beta-TaON, interstitial Ta (Ta(i)) by HSE (remark: further charges may be stable) -> FWHM at 300 K of the luminescence from electron capture by a centre of charge +4 0.45 eV